Computed values

an estimate of Ce³⁺'s light (r2SCAN+U ΔSCF and a learned potential's force constants, scaled to measurement) predicts that tetragonal Ca$_{3}$Al$_{2}$O$_{6}$ [I4/mmm, No. 139] (site: Ca1) has an estimated energy of Ce³⁺'s 5d-4f emission of 1.51 eV.

an estimate of Ce³⁺'s light (r2SCAN+U ΔSCF and a learned potential's force constants, scaled to measurement) predicts that orthorhombic BaGeO$_{3}$ has an estimated energy of Ce³⁺'s 5d-4f emission of 3.31 eV.

an estimate of Ce³⁺'s light (r2SCAN+U ΔSCF and a learned potential's force constants, scaled to measurement) gives tetragonal Ba$_{3}$Hf$_{2}$O$_{7}$ [I4/mmm, No. 139] an estimated energy of Ce³⁺'s 5d-4f emission of 3.34 eV.